DFT results

compound; space group; case; functional; remark; result
monoclinic NiGa2CrO6; C2/c; 600 K; r²SCAN+U; -; "frequency at which the normalised accumulated lattice thermal conductivity reaches 50% 71 1/cm; frequency at which the normalised accumulated lattice thermal conductivity reaches 90% 187 1/cm"
monoclinic Ba4AsSe2; P21/m; -; HSE06; -; density of states N(E) averaged over approximately E_F ± 0.4 eV 0.501 states/eV per atom
CaLaNi; Cmcm; -; r2SCAN; -; "44 component of the elastic stiffness tensor in Voigt notation 20.8 GPa; 55 component of the elastic stiffness tensor in Voigt notation 8.7 GPa; 66 component of the elastic stiffness tensor in Voigt notation 12.0 GPa"
trigonal BaZnBe2(BO3)2F2; P-3; -; r2SCAN; -; "m_e* (DOS) 0.60 m_0; N_c at room temperature 1.2e+19 per cm³; energy difference between the first and second conduction bands 1.11 eV; effective mass (holes) 2.9 m_0; hole density-of-states effective mass 9.3 m_0; effective DOS N_v (T = 300 K) 7.1e+20 per cm³"
T′-Pr2CuO4; I4/mmm; -; r²SCAN+U; -; "modulus of rigidity 67 GPa; Young's modulus 174 GPa"
orthorhombic Mg3Ga9Al2; Immm; -; r2SCAN; -; "spectral width of the indefinite-permittivity range 0.00 eV; avg. Im ε_inter for λ from 800 to 2500 nm 76"
F-43m InSb(100) on Pa-3 MgSe2(100); -; -; r²SCAN+rVV10 with HSE06 band edges; -; "VBM of the film relative to the substrate 1.28 eV; CBM of the film relative to the substrate -1.29 eV"
Na2MgHf2Te6; C2/m; -; r²SCAN+rVV10; -; theoretical bandgap 0.78 eV
Zr3O3N2; Cm; at 300 K; r2SCAN; -; "a-axis lattice thermal conductivity of a single 100 nm grain 4.9 W/(m·K); b-axis κ_ph within one 100 nm crystallite 7.2 W/(m·K); lattice thermal conductivity along the c axis within a single 100 nm grain 6.4 W/(m·K)"
triclinic BaAg2SiSe3S; P1; -; r²SCAN+rVV10; -; "shortest Si–S bond length 2.13 Å; shortest Si–Se bond length 2.28 Å; shortest Ag–S bond length 2.51 Å; shortest Ag–Se bond length 2.58 Å; shortest Ba–Se bond length 3.32 Å"
monolayer PdS2 on TiTe2; -; -; r²SCAN+rVV10; -; "rigid work of separation 0.276 J/m²; vertical separation d_z at the interface 3.288 Å; work function Φ of the contact 5.024 eV; E_vac(with sheet) − E_vac(without sheet) -0.033 eV"
tetragonal ZrTa3Nb4; P4/mmm; -; r2SCAN; -; (ρλ)_max (worst transport axis) 5.15 ×10⁻¹⁶ Ω m²
rhombohedral Cs2AuF; R-3m; -; WC; -; θ_D from elastic constants 107.7 K
orthorhombic C2Cl4N3P; Cmcm; -; r²SCAN+D3(BJ)-ATM; -; atomic volume 19.5 Å3/atom
LaPd8Ni4; I4/mmm; neutral Ni vacancy, 26-atom cell; HSE06; doubtful: the cells may be in different spin or electronic states, so their differences needn't come from the stated change; "total spin moment m_s of the cell 9.421 μB; maximum site-projected spin moment 1.442 μB"
monoclinic SrCu(TeO3)2; C2/c; -; r2SCAN; -; "1D u_rms(Sr) at 0 K 0.044 Å; 1D u_rms(Cu) at 0 K 0.044 Å; 1D u_rms(Te) at 0 K 0.037 Å; 1D u_rms(O) at 0 K 0.065 Å"